## wurtzite LiBr (space group P63mc)
derived from diffusion Monte Carlo on cohesion (with LDA's fixed nodes) and from the RPA on formation and cohesion (on r²SCAN's orbitals) results
amount by which the random phase approximation underestimates the cohesive energy: 0.23 eV per atom

## BeMgSe2 (space group I-42d, #122)
derived from diffusion Monte Carlo on cohesion (with LDA's fixed nodes) and from the RPA on formation and cohesion (on r²SCAN's orbitals) results
amount by which the random phase approximation underestimates the cohesive energy: 0.16 eV per atom

## aluminum antimonate (space group P-421m, #113)
derived from diffusion Monte Carlo on cohesion (with LDA's fixed nodes) and from the RPA on formation and cohesion (on r²SCAN's orbitals) results
amount by which the random phase approximation underestimates the cohesive energy: 0.31 eV per atom